Simulation summary

crystal, space group, functional, result
Ni₉Tl₅B₄, No. 191, DFT-PBE, conventional cell volume (18 atoms) 250.7 Å³
La₈Cu₇CoO₂₄, No. 221, r2SCAN+U, unit cell volume 454.4 Å³; number of atoms in the cell 40
TaWN₂, No. 123, PET-OMat-S (machine-learned potential), conventional cell volume (Z = 1) 42.53 Å³; volume per atom 10.63 Å³
Mg₂RuAg, No. 225, DFT-r2SCAN, cell volume V 255.2 Å³; number of formula units Z 4; volume per atom 15.95 Å³
CdZn₃Se₂Te₂, No. 6, DFT-PBEsol, volume of the unit cell 212.5 Å³; number of formula units Z 1; volume per atom 26.57 Å³
CaFe₂HfO₆, No. 155, DFT-PBE, "conventional cell volume (hexagonal axes, Z = 3) 319.8 Å³; volume per atom 10.66 Å³"
RbPb₂I₅, No. 140, vdW-DF3-opt2, volume of the unit cell (Z = 4) 1222 Å³
silver(I) carbonate, No. 11, PET-OMAD-S+D3(BJ) (machine-learned potential), unit cell volume 140.7 Å³; number of atoms in the cell 12
K₂ZnTe₂, No. 72, DFT-HSE06, cell volume (20 atoms) 724.8 Å³; volume per atom 36.24 Å³
NaLiF₂, No. 166, DFT-r2SCAN, cell volume V (hexagonal axes) 120.1 Å³; number of formula units Z 3; volume per atom 10.01 Å³
α-strontium metatantalate, -, HSEsol, volume of the conventional unit cell (Z = 4) 463.3 Å³
Zr3TiO, Pm-3m, DFT-r2SCAN, cell volume V (5 atoms) 89.70 Å³; volume per atom 17.94 Å³
Nb3CoBi, P21/m, DFT-PBEsol, unit cell volume 181.3 Å³; number of atoms in the cell 10
cubic CoSe2, Pa-3, revPBE, unit cell volume 205.0 Å³; number of formula units Z 4; volume per atom 17.08 Å³
SnGeSb₂Te₂Se₃, No. 8, MACE-MPA-0 (machine-learned potential), unit-cell volume (18 atoms) 551.0 Å³; volume per atom 30.61 Å³
Fe₄As₄Te₃Se, No. 1, DFT-HSE06, unit cell volume (12 atoms) 205.5 Å³